When the nickel sulfide Ni5S in C2/m, monoclinic is calculated with HSE06 hybrid DFT (remark: doubtful: a missing or small moment may come from starting with too little spin, or none), the conventional cell volume (Z = 2) is 127.8 Å³.
We ran r2SCAN meta-GGA on LaYBi in P4/nmm and found that its unit cell volume (6 atoms) is 196.7 Å³ and its volume per atom is 32.78 Å³.
When Al2PAs in R3m, rhombohedral is calculated with PET-OMAD-S (machine-learned potential), the cell volume (hexagonal axes, 12 atoms) is 259.6 Å³ and the volume per atom is 21.63 Å³.
We ran GFN1-xTB (tight binding) on SiGe in P63/mmc, hexagonal and found that its cell volume is 74.36 Å³, its number of atoms in the cell is 4 and its volume per atom is 18.59 Å³.
When the potassium lithium bismuth oxide KLiBi2O6 in R32, rhombohedral is calculated with SevenNet-l3i5 (machine-learned potential), the cell volume (hexagonal axes, 30 atoms) is 426.7 Å³ and the volume per atom is 14.22 Å³.
When the Ti-Ir-Al compound TiIr2Al5 in I4/mmm, tetragonal is calculated with DFT (PBEsol), the unit cell volume (Z = 2) is 237.0 Å³ and the volume per atom is 14.81 Å³.
When the bismuth antimonide BiSb in R3m, rhombohedral is calculated with MACE-MPA-0 (machine-learned potential), the volume of the unit cell (hexagonal axes) is 208.5 Å³ and the number of atoms in the cell is 6.
When FeNiTlS2 in I-4m2 is calculated with PET-OMat-S (machine-learned potential) (remark: not the ground state), the cell volume V is 186.0 Å³ and the number of formula units Z is 2.
We ran HSE06 hybrid DFT on Mg2Pb3 in R-3m and found that its unit cell volume (hexagonal axes, 15 atoms) is 410.8 Å³.
We ran r2SCAN meta-GGA on Zr4SiC2P in P-6m2, hexagonal and found that its conventional cell volume is 128.4 Å³ and its number of formula units Z is 1.
We ran PET-OMat-S (machine-learned potential) on the cobalt boride Co3B in P-3m1, trigonal and found that its cell volume (4 atoms) is 38.38 Å³.
We ran DFT (PBE) on wurtzite CdTe in P63mc, hexagonal and found that its unit cell volume is 143.7 Å³ and its number of atoms in the cell is 4.
When La3Pt2CuIn3 in P-62m is calculated with DFT (PBEsol), the unit cell volume is 206.6 Å³ and the number of formula units Z is 1.
We ran r2SCAN meta-GGA on La4Sn2As in I-42d and found that its volume of the conventional unit cell is 900.5 Å³ and its number of atoms in the cell is 28.
We ran DFT (PBEsol) on BeMg2ZnS4 in C2 (remark: doubtful: it relaxed to a cell whose proportions differ from the given one's by over 8%) and found that its volume of the conventional unit cell is 309.4 Å³ and its number of formula units Z is 2.
When In2AlBN4 in Amm2, orthorhombic is calculated with mBEEF, the volume of the unit cell (16 atoms) is 183.3 Å³.